DFT results

Within r2SCAN meta-GGA, Ba2Rh3PtSb4 (P-4m2) is found to have a mean Bader basin volume (Ba) of 24.8 Å³, a mean Bader basin volume (Rh) of 21.9 Å³, a mean Bader basin volume (Pt) of 24.4 Å³ and a mean Bader basin volume (Sb) of 23.8 Å³.
Within r2SCAN+rVV10, monoclinic K2Ag2TeSe4 (C2/m, no. 12) is found to have a mean Bader basin volume (K) of 21.2 Å³, a mean Bader basin volume (Ag) of 19.9 Å³, a mean Bader basin volume (Te) of 22.7 Å³ and a mean Bader basin volume (Se) of 32.9 Å³.
cubic ZrCd3 (Pm-3m, no. 221) was studied in r2SCAN meta-GGA, where its mean Bader basin volume (Zr) equals 17.3 Å³ and its mean Bader basin volume (Cd) equals 22.4 Å³.
monoclinic Sr3PdIn3 (C2/m, no. 12) was studied in r2SCAN meta-GGA, where its mean Bader basin volume (Sr) equals 22.6 Å³, its mean Bader basin volume (Pd) equals 30.2 Å³ and its mean Bader basin volume (In) equals 40.5 Å³.
tetragonal CaCo2Si2 (I4/mmm, no. 139) was studied in r2SCAN meta-GGA, where its mean Bader basin volume (Ca) equals 12.3 Å³, its mean Bader basin volume (Co) equals 14.4 Å³ and its mean Bader basin volume (Si) equals 16.4 Å³.
orthorhombic LaMgAuZn2 (Imm2, no. 44) was studied in r2SCAN meta-GGA, where its mean Bader basin volume (La) equals 23.4 Å³, its mean Bader basin volume (Mg) equals 7.1 Å³, its mean Bader basin volume (Au) equals 31.1 Å³ and its mean Bader basin volume (Zn) equals 22.6 Å³.
Within r2SCAN meta-GGA, orthorhombic barium zinc oxysulfide (Cmcm, no. 63) is found to have a mean Bader basin volume (Ba) of 24.1 Å³, a mean Bader basin volume (Zn) of 11.5 Å³, a mean Bader basin volume (O) of 14.5 Å³ and a mean Bader basin volume (S) of 28.0 Å³.
V4Ir2CN (P-3m1) was studied in r2SCAN meta-GGA, where its mean Bader basin volume (V) equals 8.4 Å³, its mean Bader basin volume (Ir) equals 18.9 Å³, its mean Bader basin volume (C) equals 9.9 Å³ and its mean Bader basin volume (N) equals 9.2 Å³.
orthorhombic Fe3Pd3Pt2 (Pmmm, no. 47) was studied in r2SCAN meta-GGA, where its mean Bader basin volume (Fe) equals 10.4 Å³, its mean Bader basin volume (Pd) equals 15.3 Å³ and its mean Bader basin volume (Pt) equals 18.1 Å³.
triclinic Cr4OF11 (P-1, no. 2) was studied in r2SCAN+U, where its mean Bader basin volume (Cr) equals 7.3 Å³, its mean Bader basin volume (O) equals 13.2 Å³ and its mean Bader basin volume (F) equals 12.8 Å³.
orthorhombic Rb2CrBrCl3 (Aea2, no. 41) was studied in r2SCAN+U+rVV10, where its mean Bader basin volume (Rb) equals 28.1 Å³, its mean Bader basin volume (Cr) equals 11.4 Å³, its mean Bader basin volume (Br) equals 42.3 Å³ and its mean Bader basin volume (Cl) equals 30.6 Å³.
β-silver tetraiodomercurate was studied in r2SCAN+rVV10, where its mean Bader basin volume (Ag) equals 25.3 Å³, its mean Bader basin volume (Hg) equals 28.0 Å³ and its mean Bader basin volume (I) equals 43.9 Å³.
monoclinic Zr2Au (C2/m, no. 12) was studied in r2SCAN meta-GGA, where its mean Bader basin volume (Zr) equals 18.7 Å³ and its mean Bader basin volume (Au) equals 25.7 Å³.
monoclinic Sr2CePaO6 (P2_1/c, no. 14) was studied in r2SCAN meta-GGA, where its mean Bader basin volume (Sr) equals 17.4 Å³, its mean Bader basin volume (Ce) equals 17.9 Å³, its mean Bader basin volume (Pa) equals 15.7 Å³ and its mean Bader basin volume (O) equals 15.9 Å³.
rhombohedral Sr10N5Br4Cl (R-3m, no. 166) was studied in r2SCAN meta-GGA, where its mean Bader basin volume (Sr) equals 19.2 Å³, its mean Bader basin volume (N) equals 23.1 Å³, its mean Bader basin volume (Br) equals 36.4 Å³ and its mean Bader basin volume (Cl) equals 32.0 Å³.
Within r2SCAN meta-GGA, tetragonal Ca3Sn2 (P4_32_12, no. 96) is found to have a mean Bader basin volume (Ca) of 16.7 Å³ and a mean Bader basin volume (Sn) of 50.6 Å³.